Computed values

When Sr3ZnO4 [Amm2] is calculated with GW (G₀W₀@r2SCAN), the computed band-gap energy is 3.38 eV.
When NaAlGe [Pnma] is calculated with HSEsol, the computed band-gap energy is 0.43 eV.
When MoNi₅ [P4/mmm] is calculated with PBEsol+DMFT, the computed band-gap energy is 0.00 eV.
When Ta3W2Mo2 [Fmmm] is calculated with r2SCAN+SOC, the computed band-gap energy is 0.00 eV.
When the (110) surface of GaAlNP [Pmc21] (9.1 Å film) is calculated with DFT-HSE06, the computed band-gap energy is 2.29 eV.
When VWAuPt [Pmmm] is calculated with HSE12s, the computed band-gap energy is 0.00 eV.
When VNiP [Pnma] is calculated with DFT-r2SCAN, the computed band-gap energy is 0.00 eV.
When SrCoRhO₄ [Pnma] is calculated with DFT-HSE06, the computed band-gap energy is 2.62 eV.